DFT results

[HSE06] HoH3 (P-3c1): S (undoped, 300 K) = 39 μV K⁻¹, S (undoped, 600 K) = 27 μV K⁻¹, S (undoped, 900 K) = 22 μV K⁻¹
[r2SCAN+SOC] Ag6Te2Se (C2/m, no. 12) (remark: The undoped crystal's own electrons and holes change the coefficient by 10 μV/K or more up to 10¹⁹ per cm³ at 300 K, up to 10²⁰ at 600 K and up to 10²⁰ at 900 K, and the second set's often at heavier doping and lower temperature too. Those values, of which some even have their sign reversed, hang on the gap, and on giving electrons and holes the same relaxation time. r2SCAN usually makes a gap too narrow. HSE06 gives these bands a gap of 0.07 eV): intrinsic Seebeck coefficient along the least conductive principal axis at room temperature = -42 μV K⁻¹, intrinsic Seebeck coefficient along the least conductive principal axis at 600 K = -33 μV K⁻¹, intrinsic Seebeck coefficient along the least conductive principal axis at 900 K = -57 μV K⁻¹
[r2SCAN+SOC] BaCaZnP2 (Cmc21) (remark: The undoped crystal's own electrons and holes change the coefficient by 10 μV/K or more up to 10¹⁸ per cm³ at 900 K, and the second set's often at heavier doping and lower temperature too. Those values hang on the gap, and on giving electrons and holes the same relaxation time. r2SCAN usually makes a gap too narrow. HSE06 gives these bands a gap of 1.18 eV): undoped thermopower at 600 K with ∇T along a = -503 μV K⁻¹, undoped thermopower at 900 K with ∇T along a = -356 μV K⁻¹, intrinsic Sbb(600 K) = -243 μV K⁻¹, intrinsic Sbb(900 K) = -116 μV K⁻¹, c-axis Seebeck coefficient αc (undoped, T = 600 K) = 367 μV K⁻¹, c-axis Seebeck coefficient αc (undoped, T = 900 K) = 267 μV K⁻¹
[r2SCAN+SOC] chalcopyrite CuGaS2 (I-42d): S (undoped, 900 K) = -489 μV K⁻¹
[r2SCAN+SOC] Sn2AgYSe4 (P2/m, no. 10) (remark: The undoped crystal's own electrons and holes change the coefficient by 10 μV/K or more up to 10¹⁸ per cm³ at 600 K and up to 10¹⁹ at 900 K, and the second set's often at heavier doping and lower temperature too. Those values hang on the gap, and on giving electrons and holes the same relaxation time. r2SCAN usually makes a gap too narrow. HSE06 gives these bands a gap of 0.90 eV): undoped Seebeck coefficient along the best-conducting direction at room temperature = -416 μV K⁻¹, undoped Seebeck coefficient along the best-conducting direction at 600 K = -205 μV K⁻¹, undoped Seebeck coefficient along the best-conducting direction at 900 K = -139 μV K⁻¹, intrinsic S at T = 600 K along the principal axis with the second-largest σ = 495 μV K⁻¹, intrinsic S at T = 900 K along the principal axis with the second-largest σ = 352 μV K⁻¹, intrinsic Seebeck coefficient along the least conductive principal axis at room temperature = 588 μV K⁻¹
[HSE06+SOC] thallium gallium diselenide (I4/mcm, no. 140): S (undoped, 600 K) = -116 μV K⁻¹, S (undoped, 900 K) = -102 μV K⁻¹
[HSE06+SOC] Ga2SrBa2As4 (C2/m, no. 12): intrinsic Seebeck coefficient along the least conductive principal axis at room temperature = 186 μV K⁻¹, intrinsic Seebeck coefficient along the least conductive principal axis at 600 K = 91 μV K⁻¹, intrinsic Seebeck coefficient along the least conductive principal axis at 900 K = 60 μV K⁻¹
[r2SCAN+SOC] AlIr5Mg2B2 (P4/mbm, no. 127) (remark: The undoped crystal's own electrons and holes change the coefficient by 10 μV/K or more up to 10²¹ per cm³ at 300 K, up to 10²¹ at 600 K and up to 10²¹ at 900 K, and the second set's often at heavier doping and lower temperature too. Those values hang on the overlap, and on giving electrons and holes the same relaxation time. r2SCAN can close a real gap): S (undoped, 300 K) = 7 μV K⁻¹, S (undoped, 600 K) = 9 μV K⁻¹, S (undoped, 900 K) = 12 μV K⁻¹